Calculated properties

Compound & Space group & System & measured & Functional & Remark & Result \\
\hline
Hg$_{2}$Te (mercury telluride) & P-3m1 & - & - & DFT (r2SCAN) & - & density 10.52 g/cm³; energy above competing phases 113 meV/atom; cohesive energy 1.09 eV/atom; states at Fermi level 0.37 per eV per atom \\
Mg$_{3}$Cd$_{2}$HgS$_{6}$ (magnesium cadmium mercury sulfide) & P3m1 & - & - & PET-MAD-S 1.6 (machine-learned potential) & - & energy of formation -1.15 eV/atom \\
CuMnOF$_{3}$ & P2$_{1}$ & - & - & DFT (r2SCAN) & - & net moment 0.00 μB/atom \\
NiCo4VS8 & R3m & - & - & r²SCAN+U and HSE06 & - & elastic constant (C46) 3.3 GPa \\
Cs$_{2}$AgBiBr$_{6}$ (cesium silver bismuth bromide) & Fm-3m & at 1 GPa & Cs2AgBiBr6 (double perovskite, Fm-3m) at ambient pressure: band gap = 1.95 eV & HSE06@PBE & - & calculated band gap 2.08 eV \\
intermetallic V$_{3}$Cr$_{2}$Al & P4/mmm & - & - & DFT (r2SCAN) & - & largest spin moment within a sphere 1.55 μB \\
FeV$_{2}$Se$_{4}$ (iron vanadium selenide) & Cm & - & - & DFT (r2SCAN) & - & rms displacement along one axis at 298 K (Fe) 0.104 Å; rms displacement along one axis at 298 K (V) 0.085 Å; rms displacement along one axis at 298 K (Se) 0.083 Å \\
Ag$_{3}$F$_{8}$ (silver fluoride) & P2$_{1}$/c & at 300 K & - & DFT (r2SCAN) & - & median speed (heat carriers along the worst direction) 0.95 km/s; median lifetime (heat carriers along the worst direction) 4.5 ps \\
Mn2Bi & P4/nmm & - & - & hybrid DFT (HSE06) & not the ground state & net moment 2.96 μB/atom \\
CuIrS4 & P21/c & - & - & DFT (r2SCAN) & - & states at the Fermi level 0.20 per eV per atom \\
BaMg3Ga2 & Immm & - & - & DFT (r2SCAN) & - & bulk modulus 39 GPa \\
Ba6PtP & C2/m & - & - & r²SCAN+rVV10 & - & cohesive energy 3.46 eV/atom; density 4.21 g/cm³; formation energy with spin-orbit coupling -0.570 eV/atom \\
Rb$_{2}$Sr(CO$_{3}$)$_{2}$ & R-3m & - & - & DFT (r2SCAN) & - & electron mass (in the ab plane) 0.60 m_e; electron mass (along c) 0.82 m_e \\
Si4NbC3N2 & R-3m & - & - & SevenNet-0 (machine-learned potential) & - & lowest optical phonon at the zone centre (negative if imaginary) -193.6 cm⁻¹ \\
intermetallic Sr$_{3}$InGa & Cmcm & - & - & DFT (r2SCAN) & - & elastic constant (C44) 17.0 GPa; elastic constant (C55) 16.1 GPa; elastic constant (C66) 18.4 GPa \\
intermetallic ScMoRh$_{6}$ & P4/mmm & - & - & DFT (r2SCAN) & - & colour CIELAB (L*) 86; colour CIELAB (a*) 2; colour CIELAB (b*) 1; colour CIELAB (C*) 2 \\
Mn2VF6 & P42/mnm & - & - & r²SCAN+U & - & mean spins with what they induce (Mn) 5 μB; mean spins with what they induce (V) 3 μB \\
Nb$_{2}$WSi$_{6}$ (niobium tungsten silicide) & C222 & - & - & DFT (r2SCAN) & - & reflectance (450 nm) 53 %; reflectance (550 nm) 53 %; reflectance (633 nm) 52 %; reflectance (650 nm) 52 % \\
BaYb$_{2}$NiO$_{5}$ (barium ytterbium nickel oxide) & Immm & (100) surface plane, 7.4 Å film & - & SevenNet-l3i5 (machine-learned potential) & - & surface energy 1.01 J/m2 \\
intermetallic Mg$_{4}$PdAg$_{2}$Au & R-3m & - & - & DFT (r2SCAN) & - & elastic constant (C11) 146 GPa; elastic constant (C12) 60.0 GPa; elastic constant (C13) 46.9 GPa; elastic constant (C33) 156 GPa; elastic constant (C44) 31.0 GPa; elastic constant (C14) -18.5 GPa \\
Ta$_{2}$CTe$_{2}$ & R-3m & - & - & HSE06+D3(BJ) & - & elastic constant C33 103.2 GPa; elastic constant C44 18.72 GPa; Poisson's ratio (Hill average) 0.261 \\
PtIrO$_{4}$ (platinum iridium oxide) & P2/m & - & - & DFT (r2SCAN) & - & shear modulus 96.7 GPa; Young's modulus 256 GPa; Poisson ratio 0.32; density 11.6 g/cm³; hydrostatic bulk modulus 238 GPa; universal anisotropy index 2.6 \\
intermetallic GdSn$_{2}$ & Cmcm & - & - & DFT (r2SCAN) & - & electrons per atom (filled shells, Sn 5p) 2.6; band centre from the Fermi level (filled shells, Sn 5p) -2.36 eV \\
intermetallic BaAuSn$_{3}$ & I4mm & - & - & DFT (r2SCAN) & - & unscreened plasma energy of free electrons 4.50 eV; least unscreened plasma energy over polarisations 2.16 eV; lowest plasmon 11.06 eV; sunlight absorbed by an opaque piece 39 %; daylight through a 10 nm film 21 %; width of hyperbolic range 0.00 eV \\
CaSc$_{2}$TiO$_{6}$ (calcium scandium titanium oxide) & R3 & - & - & DFT (r2SCAN) & without LO-TO splitting & top optical phonon 681 cm-1 \\
Li4Pt3Si & R32 & electrons & - & HSE06 + SOC & - & Seebeck coefficient at 300 K (doping 1e+18 per cm³) 0 μV/K; Seebeck coefficient at 300 K (doping 1e+19 per cm³) 0 μV/K; Seebeck coefficient at 300 K (doping 1e+20 per cm³) 0 μV/K; Seebeck coefficient at 300 K (doping 1e+21 per cm³) 1 μV/K \\
PdPt2Ag4 & R-3m & - & - & DFT (r2SCAN) & - & resistivity times mean free path along worst axis 19.8 ×10⁻¹⁶ Ω m² \\
hexagonal Na3Sb & P63/mmc & - & - & r²SCAN + SOC & The undoped crystal's own electrons and holes change the coefficient by 10 μV/K or more up to 10¹⁸ per cm³ at 900 K, and the second set's often at heavier doping and lower temperature too. Those values hang on the gap, and on giving electrons and holes the same relaxation time. r2SCAN usually makes a gap too narrow. HSE06 gives these bands a gap of 0.85 eV & undoped conductivity over relaxation time (a, 600 K) 0.0011 ×10¹⁸ per Ω m s; undoped conductivity over relaxation time (a, 900 K) 0.032 ×10¹⁸ per Ω m s; undoped conductivity over relaxation time (c, 600 K) 0.0010 ×10¹⁸ per Ω m s; undoped conductivity over relaxation time (c, 900 K) 0.033 ×10¹⁸ per Ω m s \\
orthorhombic Lu$_{2}$Mo$_{3}$O$_{12}$ & - & - & - & DFT (r2SCAN) & - & bulk modulus 31 GPa \\
PbZnSeTe & Cc & on the lattice of CdZnSeTe & - & DFT-PBEsol & - & lowest optical phonon at the zone centre (negative if imaginary) 12.78 cm⁻¹ \\
Na2AgPbF6 & R3 & - & - & DFT (r2SCAN) & - & calculated band gap with spin-orbit coupling 0.00 eV \\
La$_{4}$As$_{2}$O$_{3}$S$_{6}$ & Iba2 & - & - & DFT (r2SCAN) & - & electron mass (along a) 0.72 m_e; electron mass (along c) 0.79 m_e; electron mass (along b) 2.3 m_e \\